First-principles data

Calculations on the (100) surface of PbS2 (Pa-3) with r2SCAN+rVV10 yield a surface ionization potential of 4.53 eV.
With DD-RSH-CAM, we obtain for a C_{As} center in ZnSnAsP (#24) a (-1/0) defect level above the top of the valence band of 0.02 eV and a (-1/0) defect level below the bottom of the conduction band of 1.19 eV.
With DFT (r2SCAN), we obtain for Sr8Mg (I4/mmm) a B_0 of 13 GPa.
With MACE-MPA-0 (machine-learned potential), we obtain for IrCuAl4 (#166) a ΔE_f of -0.46 eV/atom.